Computed values

Q: What does r2SCAN give for Cu2CoSnSe4(1 1 2) (No. 121) (terminated by 2.5 Se (out of 3 Se), with Se beneath, from the bulk band edges)?
A: The surface ionization energy is 5.8 eV.

Task: estimate the HSE06 result for the (001) surface of Cu3POSe3 (Cm) (ending in half a plane of Cu over 2 Se, from the bulk band edges).
Answer: surface ionization energy 4.8 eV

Q: What does r²SCAN+rVV10 give for C14H20CoCuN4O12(-1 1 1) (No. 2) (H-terminated, with H and O beneath, from the bulk band edges)?
A: The surface ionization energy is 4.7 eV.

Q: What does HSE06 give for the (0001) surface of Ga3AlO6 (R-3) (ending in Ga over 3 O and Al, from the bulk band edges)?
A: The surface ionization energy is 7.6 eV.